{"formula": "Na₃GaF₆ (101̄)", "sg": "P2₁/c", "case": "terminated by F over F, from the bulk band edges", "xc": "r²SCAN", "surface electron affinity [eV]": 1.72}
{"formula": "GaAl7O12", "sg": "R-3", "case": "(10-11) surface, ending in 4 O over 4 Al, from the bulk band edges", "xc": "HSE06", "surface electron affinity [eV]": 0.62}
{"formula": "TiWO₅ (010)", "sg": "Cm", "case": "9.4 Å film", "xc": "PBEsol", "surface electron affinity [eV]": 5.54}
{"formula": "chalcopyrite InGaSb₂ (110)", "case": "6.7 Å film", "xc": "MS-PBEl", "surface electron affinity [eV]": 4.36}
{"formula": "La3NbO7", "sg": "Pnma", "case": "(100) surface, ending in half a plane of O over LaNb, half a plane of O, La4O6 and 4 O, from the bulk band edges", "xc": "HSE06", "surface electron affinity [eV]": 1.78}
{"formula": "K₃NpO₄(OH)₂·2H₂O (010)", "sg": "P2₁/c", "case": "terminated by H over KO, from the bulk band edges", "xc": "r²SCAN", "surface electron affinity [eV]": 3.30}
{"formula": "CaBPO5", "sg": "P3121", "case": "(10-10) surface, ending in O (out of CaO) over O, P, Ca (out of CaO) and O, from the bulk band edges", "xc": "HSE06", "surface electron affinity [eV]": 0.75}
{"formula": "K₂CdCr₂O₈·2H₂O (110)", "sg": "P1̄", "case": "terminated by O over O and H, from the bulk band edges", "xc": "HSE06", "surface electron affinity [eV]": 3.93}
{"formula": "Cd2OS", "sg": "Cm", "case": "(010) surface, ending in Cd2OS over Cd2OS, from the bulk band edges", "xc": "HSE06", "surface electron affinity [eV]": 5.19}
{"formula": "BaMoO4", "sg": "I41/amd", "case": "(100) surface, ending in O over BaMoO2, from the bulk band edges", "xc": "HSE06", "surface electron affinity [eV]": 3.01}
{"formula": "B8 MgTe (112̄4)", "case": "terminated by MgTe over MgTe, from the bulk band edges", "xc": "HSE06", "surface electron affinity [eV]": 3.68}
{"formula": "La₂SeF₂Cl₂", "sg": "R3̄m", "case": "2D form, 1 layer", "xc": "r²SCAN+D3(BJ)", "surface electron affinity [eV]": 3.93}
{"formula": "H₃OBr", "case": "neutral vacant Br site in a sheet, 35-atom cell", "xc": "r²SCAN+D3(BJ)-ATM", "remark": "doubtful", "electron affinity [eV]": 2.82}
{"formula": "Y₂CoCrO₆ (113̄)", "sg": "P2₁/c", "case": "terminated by 3 O over O, from the bulk band edges", "xc": "r²SCAN+U", "surface electron affinity [eV]": 4.08}
{"formula": "MgSn4ZnO6", "case": "neutral Sn vacancy (site 1 of 4) in a sheet, 36-atom cell", "xc": "PBEsol", "remark": "doubtful", "electron affinity [eV]": 4.52}
{"formula": "TlSbTe2", "sg": "R-3m", "case": "(10-11) surface, ending in half a plane of Sb over Te, from the bulk band edges", "xc": "HSE06", "surface electron affinity [eV]": 4.02}
{"formula": "PtP₂S₆ (001)", "sg": "C2", "case": "terminated by 3 S over P, from the bulk band edges", "xc": "r²SCAN+rVV10", "surface electron affinity [eV]": 5.11}
{"formula": "La₇Mo₇O₃₀ (101̄0)", "sg": "R3̄", "case": "terminated by 2 O (out of 5 O) over 2 O (out of 3 O), La (out of LaO), LaO, Mo, Mo (out of MoO), O, O (out of MoO), O (out of LaO), O, O (out of 3 O), 2 O, 3 O (out of 5 O) and LaMo, from the bulk band edges", "xc": "r²SCAN+U", "surface electron affinity [eV]": 4.02}
{"formula": "BaAgSF (101)", "sg": "P4/nmm", "case": "terminated by S over AgF, from the bulk band edges", "xc": "r²SCAN", "surface electron affinity [eV]": 3.17}
{"formula": "CdTe (100)", "sg": "Pnma", "case": "14.1 Å film", "xc": "PBEsol+D3(BJ)", "surface electron affinity [eV]": 4.92, "observed": "CdTe (zinc blende, F-43m): surface electron affinity = 4.28 eV (300 K)"}
{"formula": "IrP3O9", "sg": "P-1", "case": "(01-1) surface, ending in O over P, from the bulk band edges", "xc": "HSE06", "surface electron affinity [eV]": 4.55}
{"formula": "Bi₂Sb₄Se₃Te₆", "sg": "Cm", "case": "2D form, 2 layers", "xc": "rVV10", "remark": "doubtful", "surface electron affinity [eV]": 4.81}
{"formula": "CaZnPH (112̄0)", "sg": "R3̄m", "case": "6.0 Å film", "xc": "LDA", "surface electron affinity [eV]": 3.07}
{"formula": "CuGaSnS₄ (100)", "sg": "I4̄", "case": "terminated by half a layer of S over half a layer of S and CuGaSn, from the bulk band edges", "xc": "r²SCAN", "surface electron affinity [eV]": 4.77}